Calculated properties

formula, symmetry, system, theory, remark, result
C18H18N4O4, P-1, -, r2SCAN+rVV10, -, E_f -0.06 eV/atom
Ni3Co3Ga2, Pmmm, -, DFT (PBEsol), -, magnetic moment per atom 0.60 μB/atom
wurtzite CdTe, -, +1% [0001] uniaxial strain, hybrid DFT (HSE06), -, lowest zone-centre optic mode frequency (negative when imaginary) 31.05 cm-1
Nb2W4Mo3, P-3m1, -, MS-B86bl, -, N(E) within ~0.2 eV of E_F 0.473 states/eV per atom
Ca2La4As3N2, I4/mmm, -, r2SCAN+rVV10, -, imaginary dielectric function ε_2 (interband only) at 3 eV 8.8; imaginary dielectric function ε_2 (interband only) at 5 eV 8.5
PtAu2, I4/mmm, -, r2SCAN-L, -, N(E) within ~0.4 eV of E_F 0.452 states/eV per atom
Ta4Rh5In, P4/mmm, -, DFT (r2SCAN), -, imaginary dielectric function ε_2 (interband only) at 3 eV 17; imaginary dielectric function ε_2 (interband only) at 5 eV 12
GaAl3P2Bi2, R3m, "+1.5% biaxial strain in the (0001) plane, other dimensions held", MACE-MPA-0 (machine-learned potential), -, lowest zone-centre optic mode frequency (negative when imaginary) 35.00 cm-1
LaIrZn, P-6m2, -, HSEsol, -, elastic tensor component C44 28.15 GPa
MgAu2ZnAl, P3m1, -, DFT (r2SCAN), -, unscreened intraband plasma energy 6.14 eV; smallest principal Drude plasma energy ħω_p 5.89 eV; lowest plasmon energy 10.90 eV; solar-weighted absorptance of an optically thick sample 40 %; visible light transmission (VLT) through a 10 nm film 18 %; width of the hyperbolic frequency range 0.00 eV
ferroelectric orthorhombic HfO2, -, hafnium-site zirconium neighboring a vacant hafnium site (ZrHf–VHf), hybrid DFT (HSE06), Zr_Hf–v_Hf(-4) may not be converged; Zr_Hf–v_Hf can rearrange into a lower defect; shallow levels aren't counted, lowest stable net charge -4 e
Mg2FeO3, Cm, -, r2SCAN+U, -, bulk/shear modulus ratio 1.60; longitudinal sound velocity v_L 8.43 km/s; transverse wave speed c_T 4.92 km/s; mean sound speed 5.46 km/s; Debye temperature θ_D 765 K; amorphous limit of the lattice thermal conductivity 2.2 W/(m K)